AgGeInSe4 in I-4 by HSE06+D3 → magnetic moment per formula unit 0.00 μB
Ca2RuB10 (calcium ruthenium boride) in Pbam by r2SCAN → magnetic moment per formula unit 0.00 μB